First-principles data

1. SrMn3(CO3)4 (space group R32): r2SCAN+U modulus of the manganese nuclear quadrupole coupling e²Qq/h 8.13 MHz, highest Mn NQR frequency 2.24 MHz
2. triclinic Rb2HgIn2I6 (space group P-1): r2SCAN+rVV10 modulus of the indium nuclear quadrupole coupling e²Qq/h 294 MHz, highest In NQR frequency 48.9 MHz
3. orthorhombic BaPt2Al (space group Pmmn): r²SCAN modulus of the aluminum nuclear quadrupole coupling e²Qq/h 9.85 MHz, highest Al NQR frequency 2.95 MHz
4. tetragonal SrMnRhGe2 (space group I-4m2): r²SCAN modulus of the germanium nuclear quadrupole coupling e²Qq/h 43.0 MHz, highest Ge NQR frequency 6.97 MHz
5. rhombohedral Hf2Mn3Al (space group R-3m): r²SCAN modulus of the manganese nuclear quadrupole coupling e²Qq/h 25.9 MHz, highest Mn NQR frequency 7.45 MHz, principal component of the electric field gradient at the aluminum site -1.01 ×10²¹ V/m², EFG asymmetry parameter η at the Al site 0.13, modulus of the aluminum nuclear quadrupole coupling e²Qq/h 3.58 MHz, highest Al NQR frequency 1.07 MHz
6. Y16Mg3Ir4Al (space group R3m): r²SCAN modulus of the aluminum nuclear quadrupole coupling e²Qq/h 0.830 MHz, highest Al NQR frequency 0.249 MHz
7. tetragonal Cu2CmO4 (space group I4_1/a): r2SCAN+U modulus of the oxygen nuclear quadrupole coupling e²Qq/h 6.00 MHz, highest O NQR frequency 1.69 MHz
8. trigonal SrYInCl6 (space group P-31c): r2SCAN+rVV10 modulus of the chlorine nuclear quadrupole coupling e²Qq/h 7.06 MHz, highest Cl NQR frequency 3.94 MHz
9. hexagonal GaNbS2 (space group P-6m2): r²SCAN modulus of the niobium nuclear quadrupole coupling e²Qq/h 35.9 MHz, highest Nb NQR frequency 5.98 MHz, principal component of the electric field gradient at the sulfur site 1.71 ×10²¹ V/m², EFG asymmetry parameter η at the S site 0.00, modulus of the sulfur nuclear quadrupole coupling e²Qq/h 2.86 MHz, highest S NQR frequency 1.43 MHz
10. triclinic MgCoCl4·8H2O (space group P-1): r2SCAN+U+rVV10 modulus of the cobalt nuclear quadrupole coupling e²Qq/h 88.8 MHz, highest Co NQR frequency 17.6 MHz
11. Na2Ni2TiS4 (space group C2/m): r²SCAN modulus of the nickel nuclear quadrupole coupling e²Qq/h 13.1 MHz, highest Ni NQR frequency 7.03 MHz, principal component of the electric field gradient at the titanium site -2.63 ×10²¹ V/m², EFG asymmetry parameter η at the Ti site 0.48, modulus of the titanium nuclear quadrupole coupling e²Qq/h 15.7 MHz, highest Ti NQR frequency 3.28 MHz
12. Sr2ScNbO6 (space group P21/c): r²SCAN modulus of the scandium nuclear quadrupole coupling e²Qq/h 1.79 MHz, highest Sc NQR frequency 0.369 MHz, principal component of the electric field gradient at the niobium site 0.80 ×10²¹ V/m², EFG asymmetry parameter η at the Nb site 0.63, modulus of the niobium nuclear quadrupole coupling e²Qq/h 6.21 MHz, highest Nb NQR frequency 1.00 MHz